Calculated properties

| crystal | symmetry | case | method | remark | lowest optical-branch frequency at the BZ center (negative for an imaginary mode) [1/cm] |
|---|---|---|---|---|---|
| S | P3221 | +3.6% shear strain between [1-100] and [11-20] | rVV10 | - | 19.16 |
| ZnNiBaF₆ | P312, no. 149 | - | DFT-r2SCAN | - | 70.45 |
| Ti4AsSiN2 | P-6m2 | - | PET-OMat-S (machine-learned potential) | - | 119.9 |
| SrAgSi | I-4m2 | - | PET-MAD-S 1.6 (machine-learned potential) | - | 75.90 |
| NiBa₃O₄ | R-3c, no. 167 | - | DFT-PBEsol | - | 58.65 |
| AlCu₂W | P4/mmm, no. 123 | - | DFT-PBEsol | - | 131.6 |
| Se2F | C2/m | - | PET-MAD-S 1.6+D3(BJ) (machine-learned potential) | - | 36.01 |
| In5AlAs3Bi3 | P3m1 | -3% uniaxial strain along [11-20], other dimensions held | DFT-r2SCAN | - | 18.07 |
| InSnCu4 | F-43m | on the lattice of InNbCu4 | DFT-r2SCAN | - | 65.45 |
| PdSr₃Ba₂ | Immm, no. 71 | biaxial ε∥ = -2.4%, (001) plane | DFT-HSE06 | - | 31.41 |
| In₃CdBa | I4mm, no. 107 | - | PET-OMAD-S (machine-learned potential) | - | 34.43 |
| Rh₂BaAs₂ | I4/mmm, no. 139 | at the lattice parameters of BaRh₂P₂ | HISS | - | 102.1 |
| TlZnAsSe | R3m, no. 160 | - | DFT-HSE06 | - | 41.35 |
| MgIrRuMnC | Pmmm | - | DFT-HSE06 | not the ground state | 127.6 |
| magnesium metaborate | C2/c, no. 15 | - | SevenNet-l3i5 (machine-learned potential) | - | 216.5 |
| Sc4W3S | Cmmm | - | DFT-PBEsol | - | -70.31 |